Calculated properties

| compound | symmetry | functional | D(E_F) [per eV per atom] |
|---|---|---|---|
| Ba2ScHfS6 | Fm-3m | r2SCAN+rVV10 | 0.39 |
| Sr3Zn6Sn5 | Pmmn | DFT (r2SCAN) | 0.35 |
| Hf2TiNi2Pd2As4 | Pm | DFT (r2SCAN) | 0.10 |
| Zr6TiIn | P4/mmm | DFT (r2SCAN) | 1.15 |
| LiCaAlSi2 | I-4m2 | DFT (r2SCAN) | 0.23 |
| Mg6Rh5Ga | Immm | DFT (r2SCAN) | 0.26 |
| CaCu5Si2 | Immm | DFT (r2SCAN) | 0.36 |
| Zr4CuAs | P4/mcc | DFT (r2SCAN) | 0.74 |